{"compound": "MgNb3Ir4", "space_group": "P4/mmm", "method": "r2SCAN", "formation energy [eV/atom]": -0.55}
{"compound": "Ba₄SeS₃", "space_group": "Cmmm, #65", "method": "r2SCAN+rVV10", "formation energy [eV/atom]": -2.43}
{"compound": "SiGe", "space_group": "I2₁2₁2₁, #24", "method": "PBEsol", "formation energy [eV/atom]": 0.01}
{"compound": "Sc₂Ti₂GeSi", "space_group": "P4mm, #99", "method": "r2SCAN", "formation energy [eV/atom]": -0.77}
{"compound": "HfTiSbAs", "space_group": "P6₃mc, #186", "method": "r2SCAN", "formation energy [eV/atom]": -0.89}
{"compound": "Cu₂Mg₀.₂₅Mn₀.₇₅SiSe₄", "space_group": "Pmn2₁, #31", "system": "random solid solution", "method": "r2SCAN", "formation energy [eV/atom]": -0.54}
{"compound": "MoGaB", "space_group": "P-6m2, #187", "method": "r2SCAN", "formation energy [eV/atom]": -0.33}
{"compound": "Sr₂Ca₂SbBiSe", "space_group": "I4mm, #107", "method": "r2SCAN", "formation energy [eV/atom]": -1.41}